Computed values

With r2SCAN meta-GGA, we obtain for InMgAgF6 [P4_2nm] a high-frequency dielectric constant of 2.34, an ionic contribution to the dielectric constant of 3.73, an index of refraction (n) of 1.53, a Δn of 0.031, a reflectance in the transparent region below the gap of 0.044 and an electronic polarisability of 9.20 Å³ per formula unit.

With HSE06 with spin–orbit coupling, we obtain for electrons in KYW2O8 [C2/c] a 300 K Seebeck coefficient when doped to 1e+18 carriers per cubic centimeter of -715 μV/K, a 300 K Seebeck coefficient when doped to 1e+19 carriers per cubic centimeter of -517 μV/K, a 300 K Seebeck coefficient when doped to 1e+20 carriers per cubic centimeter of -319 μV/K and a 300 K Seebeck coefficient when doped to 1e+21 carriers per cubic centimeter of -127 μV/K.

With r2SCAN+rVV10, we obtain for Cd2SeS [I-42d] a per-axis rms displacement of Cd atoms from equilibrium at 0 K of 0.048 Å, a per-axis rms displacement of Se atoms from equilibrium at 0 K of 0.046 Å and a per-axis rms displacement of S atoms from equilibrium at 0 K of 0.054 Å.

With MACE-MPA-0 (machine-learned potential), we obtain for Cd4K2RbCsAs4 [C2/m] (-1.2% strain applied along the [001] axis) a mean atomic volume of 33 Å³/atom.

Calculations on ZnBa2N2 [I4/mmm] (temperature: 600, bands: hse06, carriers: holes, doping: 19) with r2SCAN's bands fitted to HSE06's (without spin-orbit coupling) yield a HSE06 band gap of the band structure used of 1.27 eV.

Calculations on AuScO2 [R-3m] (at 300 K) with r2SCAN meta-GGA yield a median phonon mean free path for heat conduction of 42 nm, a thermal-conductivity-weighted median phonon group velocity of 2.9 km/s and a κ-weighted median phonon relaxation time of 14 ps.

Calculations on PdSe [P42/m] (at 600 K) with r2SCAN meta-GGA yield a κ_lat of 4.2 W/(m K), a κL (isotopically pure) of 4.3 W/(m K), a lattice thermal conductivity at a grain size of 100 nm of 2.7 W/(m K), a lattice thermal diffusivity αL of 2.1 mm²/s, an isochoric heat capacity Cv of 2.03 MJ/(m³ K) and a heat-capacity-weighted anharmonic linewidth (% of frequency) of 1.6.

Calculations on antisite boron on the arsenic sublattice in K3BAs2 [C2/c] (at the chemical potential limit most favorable to the defect) with r2SCAN+rVV10 with HSE06 band edges yield a defect formation energy of the 0 charge state for EF at the valence band edge of 3.04 eV, a defect formation energy of the -1 charge state for EF at the valence band edge of 4.29 eV and a defect formation energy of the -2 charge state for EF at the valence band edge of 6.79 eV.

Calculations on Ag4ZrY [P4/mmm] with r2SCAN meta-GGA yield a number of 4d electrons per yttrium atom in filled states of 2.3, a band center ε_4d − EF of occupied Y states of -2.28 eV, a number of 4d electrons per zirconium atom in filled states of 3.2, a band center ε_4d − EF of occupied Zr states of -2.02 eV, a number of 4d electrons per silver atom in filled states of 9.7 and a band center ε_4d − EF of occupied Ag states of -5.31 eV.

With DFT (PBEsol), we obtain for PdFe4V [F-43m] (remark: doubtful) an elastic stiffness c44 of 131.9 GPa, a largest single-site spin moment (m_max) of 1.754 μ_B, a Poisson's ratio νH in the Hill approximation of 0.259, a longitudinal wave speed cL in a polycrystal of 6.330 km/s, an aggregate shear-wave velocity VS of 3.612 km/s and an elastic Debye temperature θD of 525.7 K.

With r2SCAN+rVV10, we obtain for aluminate sodalite WAl6Ca4O16 [I-43m] an elastic stiffness c33 of 114 GPa, an elastic stiffness c44 of 56.3 GPa and an elastic stiffness c66 of 56.3 GPa.

With r2SCAN meta-GGA, we obtain for Zn4Au2Ba3 [C2/m] a number of 5p electrons per barium atom in filled states of 6.0, a band center ε_5p − EF of occupied Ba states of -13.99 eV, a number of 5d electrons per gold atom in filled states of 9.8, a band center ε_5d − EF of occupied Au states of -4.65 eV, a number of 3d electrons per zinc atom in filled states of 10 and a band center ε_3d − EF of occupied Zn states of -7.48 eV.

With r2SCAN meta-GGA, we obtain for AgYGe2 [P2_1/m] a real part of the dielectric constant at a wavelength of 633 nm of 5.8 and an Im(ε) at 633 nm of 24.

With r2SCAN meta-GGA, we obtain for AuNiV6 [Pm-3] a largest on-site spin moment (sphere-integrated) of 0.78 μ_B.

With r2SCAN meta-GGA, we obtain for RhAuSe4 [C2/m] an Im ε_inter at ħω = 3 eV of 15 and an Im ε_inter at ħω = 5 eV of 7.2.

With r2SCAN meta-GGA, we obtain for Mg3Li2Cl8 [R-3m] a B0 of 29 GPa.

Calculations on CoTa5 [C2/m] with r2SCAN meta-GGA yield a calculated band gap Eg of 0.0 eV.

Calculations on LiGeTe2 [P-1] with r2SCAN+rVV10 yield a hole effective mass along a direction 2° from [01−1] of 0.28 m_0, a mh at 2° to the (100) plane normal of 1.5 m_0 and a hole effective mass along a direction 14° from [011] of 9.5 m_0.

With r2SCAN meta-GGA, we obtain for Ag7SeS3 [Cm] an average QTAIM charge of Ag of 0.37 e, an average QTAIM charge of Se of -0.44 e and an average QTAIM charge of S of -0.72 e.

With HSE06 hybrid DFT, we obtain for pyrochlore lanthanum zirconium oxide (+2.4% biaxial strain in (111), no Poisson relaxation) a calculated band gap Eg of 5.6 eV.

Calculations on melt-quenched amorphous Cu74Ti26 (at.%) with r2SCAN meta-GGA (remark: a learned potential made the glass; some cells are partly ordered) yield a density of 7.56 g/cc.

Calculations on Ca2GaNbO6 [C2/m] with r2SCAN meta-GGA yield a ratio of bulk to shear moduli (K/G) of 2.01, a speed of longitudinal sound waves of 7.91 km/s, a sound velocity vT (shear mode) of 4.32 km/s, an average speed of sound of 4.82 km/s, a Debye temp. of 635 K and a minimum phonon thermal conductivity of 1.8 W/(m K).

With r2SCAN meta-GGA, we obtain for Ac3O4I [P4/mmm] a density of states effective mass for electrons of 0.44 m_0, a conduction-band effective DOS at 300 K of 7.3e+18 cm^-3, a CB1–CB2 separation of 1.27 eV, a mh of 2.1 m_0, a hole density-of-states effective mass of 8.4 m_0 and a NV (300 K) of 6.1e+20 cm^-3.

Calculations on HfCuAl [P-6m2] with DFT (PBEsol) yield a lowest ω_opt(Γ) (< 0 if imaginary) of 28.03 1/cm.

With r2SCAN meta-GGA, we obtain for MnEuOTe2 [C2/m] a mean atomic volume of 22 Å³/atom.

Calculations on FeLu3Sb [Pm-3m] with DFT-LDA (remark: without LO-TO splitting) yield a highest optical phonon frequency at Γ of 191 1/cm.

With r2SCAN meta-GGA, we obtain for Mn4NbHf3 [Pmmm] an orbital-resolved DOS at EF for Hf 5d (eV⁻¹ per Hf atom) of 0.58, an orbital-resolved DOS at EF for Nb 4d (eV⁻¹ per Nb atom) of 0.56 and an orbital-resolved DOS at EF for Mn 3d (eV⁻¹ per Mn atom) of 0.79.

With PET-OMAD-S (machine-learned potential), we obtain for HfScBa2O6 [Fm-3m] a Hill-averaged shear modulus GH of 77.39 GPa, a VRH Young's modulus of 195.6 GPa, an elastic stiffness c11 of 273.3 GPa, an elastic stiffness c12 of 70.50 GPa, an elastic stiffness c44 of 64.51 GPa and a Poisson's ratio νH in the Hill approximation of 0.264.

With r2SCAN meta-GGA, we obtain for PdMnSc2 [P4/mmm] a width of the energy range where the principal components of Re ε differ in sign of 0.00 eV and an interband ε2 averaged over 800–2500 nm of 19.

Calculations on Ag2O3 (silver sesquioxide) [Fdd2] with r2SCAN meta-GGA (remark: without LO-TO splitting) yield a highest optical phonon frequency at Γ of 578 1/cm.

Calculations on HgSn3SbP [P21/m] with HSE06 hybrid DFT yield a calculated band gap Eg of 0.0 eV.

Calculations on La6Sb2AsTe3 [C2/m] with r2SCAN+rVV10 yield a modulus of rigidity (G) of 33.0 GPa, an elastic modulus of 83.7 GPa, a Poisson coefficient of 0.27, a density of 6.36 g/cc, a modulus of hydrostatic compression of 60.5 GPa and a universal anisotropy factor AU of 2.1.